First-principles data

With DFT (r2SCAN), we obtain for Ca3Pt8Ga (space group R3m) a volume of the conventional unit cell (hexagonal axes) of 663.1 Å³, a number of atoms in the cell of 36 and a volume per atom of 18.42 Å³.
Calculations on triclinic C7H6IN3O4S2 (space group P1, #1) with SevenNet-l3i5+D3(BJ) (machine-learned potential) yield a volume of the conventional unit cell of 269.7 Å³ and a number of atoms in the cell of 23.
With PET-MAD-S 1.6 (machine-learned potential), we obtain for tetragonal Ti6RhCu (space group I4/mmm, #139) a volume of the conventional unit cell (Z = 2) of 252.8 Å³.
Calculations on HoP5O14 (space group C2/c) with DFT (r2SCAN) yield a volume of the conventional unit cell of 2042 Å³, a number of atoms in the cell of 160 and a volume per atom of 12.76 Å³.
With DFT (PBEsol), we obtain for monoclinic Pb4Ge2S3Se3 (space group C2/m, #12) a volume of the conventional unit cell of 596.4 Å³ and a number of formula units Z of 2.
With EAM (force field), we obtain for tetragonal Cu2PdCo4Ni (space group P4/mmm, #123) (remark: doubtful: it relaxed to a cell whose proportions differ from the given one's by over 8%) a volume of the conventional unit cell of 94.20 Å³ and a number of formula units Z of 1.
With hybrid DFT (HSE06), we obtain for CuPt4 (space group I4/m) a volume of the conventional unit cell (Z = 2) of 145.9 Å³.
With DFT (r2SCAN), we obtain for InMoO4 (space group Cmmm) a volume of the conventional unit cell (Z = 2) of 144.5 Å³.